First-principles data

* Ta4ReWMnV (space group Pmm2): PET-OMat-S (machine-learned potential) cell volume V 383.9 Å³, number of formula units Z 3
* alpha-Cu(IO3)2: DFT (r2SCAN) unit cell volume (18 atoms) 264.2 Å³
* Cr2SiO4 (space group Fddd): DFT-PBE unit-cell volume 632.8 Å³, number of formula units Z 8
* ScNbSi4 (space group I4/mmm): DFT-PBEsol unit-cell volume (Z = 2) 205.2 Å³
* Ta4Co3Au2 (space group I4/mcm): DFT (r2SCAN) unit cell volume (Z = 4) 550.4 Å³
* CaAu2Ga3 (space group P6/mmm): hybrid DFT (HSE06) cell volume 115.8 Å³, number of atoms in the cell 6
* Au2GeSSe2 (space group Imm2): DFT-PBEsol volume of the conventional unit cell 281.1 Å³, number of formula units Z 2, volume per atom 23.43 Å³
* InGaAl2As2Sb2 (space group Fmm2): DFT (r2SCAN) cell volume V 869.9 Å³, number of formula units Z 4
* Li2Ca2Se3 (space group R-3m): HSE06+D3 volume of the conventional unit cell (hexagonal axes, 21 atoms) 445.0 Å³, volume per atom 21.19 Å³
* HfSi3O8 (space group Immm): DFT-PBEsol volume of the conventional unit cell (24 atoms) 216.9 Å³, volume per atom 9.039 Å³
* In2GaAsP2 (space group Cc): r2SCAN+rVV10 unit cell volume (24 atoms) 584.0 Å³
* Na2PbGeTe4 (space group I-42m): r2SCAN+rVV10 cell volume V (16 atoms) 488.0 Å³